Simulation summary

[r2SCAN] OsK2O2Cl4 (space group I4/mmm) (remark: has imaginary modes): most imaginary phonon frequency = -37 cm-1, highest phonon frequency = 958 cm-1